Computed values

Fe4Pt (I4/m) (spins parallel) was studied in DFT-LDA, where its net magnetic moment equals 2.1 μB/atom.
Sr3Ba13 (Amm2) was studied in r2SCAN meta-GGA, where its net magnetic moment equals 0.0 μB/atom.
Within GAM, Co7Mo (Pmmm) (with the lattice vectors of FeCo7) is found to have a net magnetic moment of 1.4 μB/atom.
Within r2SCAN meta-GGA, IrNiFe2 (I4/mmm) is found to have a net magnetic moment of 0.0 μB/atom.
Within r2SCAN meta-GGA, Mn2Ba2P2N (C2/m) is found to have a net magnetic moment of 0.0 μB/atom.
HgFe4Ta (F-43m) (with the lattice vectors of TaFe4Zn) was studied in DFT (PBEsol), where its net magnetic moment equals 0.9 μB/atom.
V11CrB8 (P2/m) was studied in r2SCAN meta-GGA, where its net magnetic moment equals 0.0 μB/atom.
Within r2SCAN meta-GGA, the (110) surface of Co2NiGa3 (P4/mmm) (3.9 Å film) is found to have a net magnetic moment of 0.6 μB/atom.
Within r²SCAN0, Hf5CeSr24O36 (P-3) is found to have a net magnetic moment of 0.0 μB/atom.
Al2Zn3Ca (Cmmm) was studied in r2SCAN meta-GGA, where its net magnetic moment equals 0.0 μB/atom.
Within HSE06 hybrid DFT, In5LiS8 (F-43m) is found to have a net magnetic moment of 0.0 μB/atom.
Within r²SCAN+U, Ce2Zr2O7 (Fd-3m) is found to have a net magnetic moment of 0.2 μB/atom.
NaU3O5S3 (P-62m) was studied in r2SCAN meta-GGA, where its net magnetic moment equals 0.0 μB/atom.
Within r²SCAN+rVV10, Mo2SnO7 (Cmmm) (remark: the magnetic order is undecided) is found to have a net magnetic moment of 0.0 μB/atom.
Rh2YbGdB2N2 (P4mm) was studied in r2SCAN meta-GGA, where its net magnetic moment equals 0.0 μB/atom.
Co2Rb2O3 (Pnma) was studied in r²SCAN+U, where its net magnetic moment equals 0.0 μB/atom.
LiP3 (I212121) was studied in r²SCAN+rVV10, where its net magnetic moment equals 0.0 μB/atom.
As measured, SnTiCo2 (Fm-3m) has a saturation moment per atom of 0.5 μB (low temperature compared to Tc, SQUID magnetometry). Within r²SCAN+rVV10, Heusler SnTiCo2 (Fm-3m) is found to have a net magnetic moment of 0.5 μB/atom.
NiVBaAs2 (I-4m2) (with the lattice vectors of BaVNiP2) was studied in HSE06 hybrid DFT, where its net magnetic moment equals 0.2 μB/atom.
Within r²SCAN+rVV10, C16H10ClCuN5O (P-1) is found to have a net magnetic moment of 0.0 μB/atom.
PdNi3Cr3 (Imm2) was studied in r2SCAN meta-GGA, where its net magnetic moment equals 0.0 μB/atom.
Within r²SCAN+U, TiMoP3O12 (R3c) is found to have a net magnetic moment of 0.0 μB/atom.
In experiments on Np3As4 (I-43d), the saturation moment per atom is 0.57 μB (magnetization). Within r2SCAN meta-GGA, Np3As4 (I-43d) is found to have a net magnetic moment of 0.0 μB/atom.
Within r²SCAN+rVV10, Sn4MnSe5 (I4) is found to have a net magnetic moment of 0.0 μB/atom.